Calculated properties

La2Th2Pu (Immm) by r2SCAN+rVV10 => volume of the unit cell 315.9 Å³, number of formula units Z 2
HfRh4Zn2Ga (P4/mmm) by PBEsol => volume of the unit cell (8 atoms) 112.1 Å³
TaSn2S4Se2 (P3m1) by rev-vdW-DF2 => volume of the unit cell 207.4 Å³, number of formula units Z 1
Pb4As (I4/mmm) by PBE => volume of the unit cell 298.4 Å³, number of formula units Z 2